DFT results

hexagonal Eu-Pd-In compound EuPdIn (#189) / r2SCAN meta-GGA / per-atom electron population of the occupied Eu(5d) states: 1.6 / occupied Eu 5d band center relative to the Fermi level: -2.56 eV / per-atom electron population of the occupied Eu(4f) states: 6.8 / occupied Eu 4f band center relative to the Fermi level: -0.36 eV / per-atom electron population of the occupied Pd(4d) states: 9.3 / occupied Pd 4d band center relative to the Fermi level: -3.06 eV
trigonal MgCoSnF6 (magnesium cobalt tin fluoride) (#149) / r2SCAN+U / per-atom electron population of the occupied F(2p) states: 5.7 / barycentre of the filled part of the F 2p band referenced to the valence band edge Ev: -4.34 eV
monoclinic TaVFe2Sb2 (tantalum vanadium iron antimonide) (#6) / r2SCAN meta-GGA / per-atom electron population of the occupied Ta(5d) states: 4.1 / barycentre of the filled part of the Ta 5d band referenced to the valence band edge Ev: -2.53 eV / per-atom electron population of the occupied V(3d) states: 3.9 / barycentre of the filled part of the V 3d band referenced to the valence band edge Ev: -1.83 eV / per-atom electron population of the occupied Fe(3d) states: 7.1 / barycentre of the filled part of the Fe 3d band referenced to the valence band edge Ev: -1.72 eV
CaMgPtSn (Amm2) / r2SCAN meta-GGA / per-atom electron population of the occupied Pt(5d) states: 9.3 / occupied Pt 5d band center relative to the Fermi level: -3.48 eV / per-atom electron population of the occupied Sn(5s) states: 1.6 / occupied Sn 5s band center relative to the Fermi level: -7.61 eV / per-atom electron population of the occupied Sn(5p) states: 3.5 / occupied Sn 5p band center relative to the Fermi level: -2.89 eV
monoclinic C4H12I4PtS2 (#14) / r2SCAN+rVV10 / per-atom electron population of the occupied Pt(5d) states: 8.6 / barycentre of the filled part of the Pt 5d band referenced to the valence band edge Ev: -3.66 eV / per-atom electron population of the occupied C(2p) states: 3.4 / per-atom electron population of the occupied H(1s) states: 0.6 / barycentre of the filled part of the H 1s band referenced to the valence band edge Ev: -5.63 eV / per-atom electron population of the occupied S(3p) states: 3.9
monoclinic Pt-Sn-Bi compound Pt3SnBi5 (#10) / r2SCAN+rVV10 / per-atom electron population of the occupied Bi(6s) states: 1.8 / occupied Bi 6s band center relative to the Fermi level: -11.15 eV / per-atom electron population of the occupied Bi(6p) states: 3.1 / occupied Bi 6p band center relative to the Fermi level: -3.19 eV
tetragonal Ca2Ni3GaGe4 (calcium nickel gallium germanide) (#115) / r2SCAN meta-GGA / per-atom electron population of the occupied Ni(3d) states: 8.9 / occupied Ni 3d band center relative to the Fermi level: -1.99 eV / per-atom electron population of the occupied Ga(4s) states: 1.1 / occupied Ga 4s band center relative to the Fermi level: -7.56 eV / per-atom electron population of the occupied Ga(4p) states: 2.4 / occupied Ga 4p band center relative to the Fermi level: -4.49 eV
orthorhombic ZnMnSnSe4 (zinc manganese tin selenide) (#74) / r2SCAN meta-GGA / per-atom electron population of the occupied Zn(3d) states: 10 / occupied Zn 3d band center relative to the Fermi level: -7.43 eV / per-atom electron population of the occupied Mn(3d) states: 5.3 / occupied Mn 3d band center relative to the Fermi level: -3.29 eV / per-atom electron population of the occupied Sn(5s) states: 1.3 / occupied Sn 5s band center relative to the Fermi level: -8.27 eV